Pb3As2Te6 (R-3m) was studied in r2SCAN+rVV10, where its electron DOS mass mde equals 1.6 m0, its Nc at 300 K equals 5.3e+19 cm^-3, its energy separation to the next conduction band equals 0.15 eV, its valence-band hole effective mass equals 0.21 m0, its valence band DOS mass equals 0.36 m0 and its NV (300 K) equals 5.5e+18 cm^-3.